Formula	Symmetry	Functional	ρ_calc [g cm⁻³]	Signed distance to the hull of all other phases (positive above) [meV atom⁻¹]	Cohesive energy (E_coh) [eV/atom]	Density of states at the Fermi level [per eV per atom]
hexagonal ordered Sr0.5Ca0.5Hg2	#191	DFT-r2SCAN	9.54	-4	1.50	0.47
cubic lanthanum nickel arsenide (LaNiAs)	#198	DFT-r2SCAN	7.18	201	4.84	0.13